{"compound": "monoclinic FeBi₂F₈", "space_group": "#12", "method": "PBEsol", "remark": "other calculations of this phase find no net moment", "magnetic moment per formula unit [μB]": 4.00}
{"compound": "tetragonal TaCo₄Ge₅", "space_group": "#123", "method": "WC", "remark": "another spin order may be lower", "total spin moment [μB/formula unit]": 2.23}
{"compound": "hexagonal ThZnGe", "space_group": "#194", "method": "PBE", "total spin moment per formula unit [μB]": 0.00}
{"compound": "tetragonal Y₂FeAu", "space_group": "#123", "method": "r2SCAN", "net moment [μB/formula unit]": 0.00}
{"compound": "monoclinic Ba₁₂InC₁₈H₄", "space_group": "#12", "method": "r2SCAN+rVV10", "total spin moment [μB/formula unit]": 0.00}
{"compound": "hexagonal LaFeGe", "space_group": "#189", "method": "PBEsol", "remark": "another spin order may be lower", "magnetic moment [μB per formula unit]": 2.41}
{"compound": "rhombohedral Gd₂RhAl₆Si₄", "space_group": "#166", "method": "r2SCAN", "remark": "the magnetic order is undecided", "net moment [μB/formula unit]": 14.31}
{"compound": "trigonal Mo₄As₃S₈", "space_group": "#147", "method": "vdW-DF-cx", "magnetic moment [μB per formula unit]": 0.00}
{"compound": "rhombohedral Pd₅Ni", "space_group": "#155", "method": "HSE06", "total spin moment [μB/formula unit]": 2.71}
{"compound": "tetragonal K₈Tl₃MgNbO₃F₁₂", "space_group": "#107", "method": "r2SCAN", "magnetic moment per formula unit [μB]": 0.00}
{"compound": "cubic RhZnSb", "space_group": "#225", "method": "r2SCAN+rVV10", "total spin moment [μB/formula unit]": 0.00}
{"compound": "hexagonal Li₈CrO₆", "space_group": "#185", "method": "r2SCAN", "remark": "other calculations of this phase find no net moment", "magnetic moment [μB per formula unit]": 2.00}
{"compound": "orthorhombic BiSc₂TaO₈", "space_group": "#44", "method": "r2SCAN+rVV10", "magnetic moment [μB/formula unit]": 0.00}
{"compound": "Ga2SiS", "space_group": "R3m", "method": "r2SCAN", "magnetic moment per formula unit [μB]": 0.00}
{"compound": "monoclinic Ca₃Ag(CO₃)₄", "space_group": "#5", "method": "r2SCAN", "total magnetization [μB per formula unit]": 1.0}
{"compound": "VBr2Cl", "space_group": "Cmcm", "method": "r2SCAN+U+rVV10", "magnetic moment per formula unit [μB]": 0.00}